Computed values

BaCaCuGaO3Se (space group P4/nmm), (001) surface; r²SCAN+rVV10; depth of the valence band maximum below the vacuum level in semilocal DFT: 1.48 eV; surface electron affinity at the semilocal level: 0.35 eV
NbTaBa2O7 (space group Amm2, no. 38), in the Sr2TaNbO7 lattice; r²SCAN; calculated VBM–CBM gap: 2.98 eV
Cu4MgP2 (space group R-3m, no. 166), under uniaxial strain of +2% in the [11-20] direction; BEEF-vdW; density of electronic states g(E) within roughly 0.2 eV on either side of the Fermi level: 0.137 states/eV per atom
GaPO3S (space group P1, no. 1), free carriers (electrons); r²SCAN with spin–orbit coupling; S (600 K, doping 1e+18 cm⁻³): -497 μV/K; S (600 K, doping 1e+19 cm⁻³): -301 μV/K; S (600 K, doping 1e+20 cm⁻³): -127 μV/K
LiN3·H2O (space group P6_3/mcm, no. 193); r²SCAN (remark: has imaginary modes; without LO-TO splitting); highest optical phonon frequency at Γ: 3549 cm⁻¹
MoWO6(100) surface (space group Amm2, no. 38), top layer a half-occupied layer of O, then MoO2, from the bulk band edges; HSE06; VBM depth below vacuum: 8.49 eV
VTl2RbF6 (space group P2_1/c, no. 14); r²SCAN+U; volume per atom: 18.7 Å3/atom
Sr2PdAlO6 (space group I4/m); r²SCAN; imaginary dielectric function ε_2 (interband only) at 0.5 eV: 1.8; imaginary dielectric function ε_2 (interband only) at 0.75 eV: 1.4; imaginary dielectric function ε_2 (interband only) at 1 eV: 1.3; imaginary dielectric function ε_2 (interband only) at 1.25 eV: 0.91; imaginary dielectric function ε_2 (interband only) at 1.5 eV: 0.90; imaginary dielectric function ε_2 (interband only) at 2 eV: 1.3
ZrHfO4 (space group Cmmm, no. 65), In_Zr center; HSE06 (remark: further charges may be stable); ZPL of the conduction-band-to-defect transition (initial charge state 0): 4.94 eV; Franck–Condon relaxation energy on electron trapping by the 0 charge state: 1.50 eV; avg. phonon energy (e⁻ capture at q = 0): 48 meV; Huang–Rhys factor S (lower bound, electron capture, q = 0): 31.3; classical nonradiative multiphonon (NMP) barrier for electron capture in charge state 0: 1.98 eV; peak emission energy E_em for electron capture at charge 0 (if radiative): 3.44 eV
BiK3As6Se12 (space group P-3, no. 147); r²SCAN+rVV10; G-modulus: 12 GPa; Young's modulus (Y): 29 GPa
Na15AuC8N16 (space group Cm, no. 8), non-spin-polarized; r²SCAN; volume per atom: 13.2 Å3/atom
PtZrGe (space group Pnma, no. 62), S as a dilute alloying solute; r²SCAN (remark: it replaces Ge; with a chemical potential of -0.78 eV for the replaced atom); solution energy E_sol (elemental solute reference): -0.09 eV
Ni3CoSc4 (space group P4/mmm, no. 123); r²SCAN with spin–orbit coupling; μ_orb of Co (spins ∥ c): 0.040 μ_B; Co orbital moment for magnetization along the a axis: 0.044 μ_B
TiHf2N2 (space group R-3m, no. 166); HSE06; lowest zone-center optical phonon frequency (negative if imaginary): 88.91 cm⁻¹
ZnRhTi2 (space group P4/mmm, no. 123); r²SCAN; ρλ along the worst axis: 12.3 ×10⁻¹⁶ Ω m²
Rh2PbLi2O6 (space group C2/m, no. 12); r²SCAN; r2SCAN-calculated gap in the absence of spin-orbit effects: 1.26 eV
GaPt2Hf (space group P6_3/mmc, no. 194), in the TiPt2Ga lattice; HSEsol (remark: without LO-TO splitting); highest optical phonon frequency at Γ: 262 cm⁻¹
PdIrCa (space group Imma, no. 74); LDA; density of electronic states g(E) within roughly 0.2 eV on either side of the Fermi level: 0.576 states/eV per atom
V3TaCs4N8 (space group P-4m2, no. 115); PBEsol; volume per atom: 18.7 Å3/atom
SnGa5KAsP5 (space group P3m1, no. 156), temperature: 300; HSE06; lattice thermal conductivity along the most conductive direction at room temperature from the Boltzmann transport equation with HSE06: 15.57 W/mK; average isotopically pure lattice thermal conductivity at room temperature (BTE, HSE06): 11.44 W/mK; fractional four-phonon scattering rate Γ_4/Γ_tot of heat-carrying phonons at room temperature from the HSE06 Boltzmann transport equation (BTE): 12.1 %; phonon mean free path at 50% cumulative lattice thermal conductivity at room temperature (BTE, HSE06): 54.4 nm; lattice contribution to the a-axis thermal conductivity at room temperature (HSE06 + BTE): 15.57 W/mK; phononic thermal conductivity κ_ph parallel to the crystallographic b axis at room temperature from the BTE at the HSE06 level: 15.57 W/mK
TiMnLiF6 (space group P321, no. 150); r²SCAN+U; K/G: 2.54; speed of sound (longitudinal): 5.90 km/s; shear-wave speed c_s: 3.00 km/s; v_m: 3.36 km/s; Debye temperature: 442 K; minimum phonon thermal conductivity: 1.3 W/mK
Pa2O5H2 (space group Cmmm, no. 65); r²SCAN; energy above the ground-state hull: 75 meV atom⁻¹; cohesive energy: 6.43 eV/atom; ρ: 6.91 g cm⁻³; formation enthalpy with spin-orbit coupling: -2.940 eV/atom
Ga3Ca3SbSi2O14 (space group P321, no. 150); r²SCAN; volume per atom: 12.3 Å3/atom
CdMg3O4(100) surface (space group Pmn2_1, no. 31), top layer MgCdO2, then O, from the bulk band edges; HSE06; surface electron affinity χ: 2.88 eV
Ca[B(OH)4]2 (space group P-1); r²SCAN+rVV10; m_h* (DOS): 6.0 m_e; effective density of states in the valence band at room temperature: 3.7e+20 cm^-3; energy offset between the first and second valence bands: 0.50 eV
UCe3Tl3S8 (space group R-3m, no. 166); HSE06; calculated VBM–CBM gap: 2.30 eV
TlAgS2 (space group I-42d); HSE06; calculated VBM–CBM gap: 0.39 eV [lab value: TlAgS2 (phase not stated): band gap 1.1 eV]
alpha-Fe5LiO8; HSE06; largest magnitude of the magnetisation integrated over one Fe-centred atomic sphere: 3.97 μ_B; largest magnitude of the magnetisation integrated over one O-centred atomic sphere: 0.10 μ_B
zircon-type VTmO4, 600 K; r²SCAN; heat-carrier mean free path (median): 13 nm; median v_g of heat-carrying phonons: 2.9 km/s; median lifetime of heat-carrying phonons: 4.0 ps
PtHfO4 (space group P2/c); Boltzmann equation in r²SCAN; wave-like tunneling fraction of the lattice thermal conductivity at room temperature from the Boltzmann transport equation with r2SCAN: 1.11 %; lattice thermal conductivity anisotropy ratio κ_max/κ_min at room temperature (BTE, r2SCAN): 1.32; worst-direction phonon thermal conductivity k_ph at room temperature (Boltzmann transport, r2SCAN): 17.39 W/mK; mean relative phonon linewidth at room temperature (BTE, r2SCAN): 0.85 %; mean κ_lat at room temperature obtained by solving the phonon Boltzmann equation with r2SCAN force constants: 19.30 W/mK
BaLa2O4 (space group Fd-3m), Ba on La's site; r²SCAN with HSE06 band edges (remark: further charges may be stable); ZPL of the conduction-band-to-defect transition (initial charge state 0): 4.01 eV; Franck–Condon relaxation energy on electron trapping by the 0 charge state: 0.88 eV; avg. phonon energy (e⁻ capture at q = 0): 38 meV; Huang–Rhys factor S (lower bound, electron capture, q = 0): 23.0; classical nonradiative multiphonon (NMP) barrier for electron capture in charge state 0: 2.76 eV; peak emission energy E_em for electron capture at charge 0 (if radiative): 3.12 eV
V3Pd4 (space group P6/mmm); r²SCAN; plasma frequency ω_p: 4.43 eV; √⟨v_F²⟩: 3.56 ×10⁵ m/s; ρλ: 9.97 ×10⁻¹⁶ Ω m²; plasma frequency along the direction where it is lowest: 4.36 eV; maximum Drude plasma frequency: 4.56 eV; resistivity–mean free path product along the best axis: 7.88 ×10⁻¹⁶ Ω m²